| Compound | Symmetry | Theory | Result |
|---|---|---|---|
| ordered CuAl₀.₅Ga₀.₅O₂ | P3̄m1, #164 | SevenNet-l3i5 (machine-learned potential) | volume of the unit cell 86.17 Å³; number of atoms in the cell 8; volume per atom 10.77 Å³ |
| F₆GaY | Fm3̄m, #225 | r2SCAN+D3(BJ)-ATM | unit cell volume (Z = 4) 531.6 Å³ |